Computed values

Na$_2$SnOTe (Immm)
functional: optB86b-vdW
formation energy per atom: -0.98 eV per atom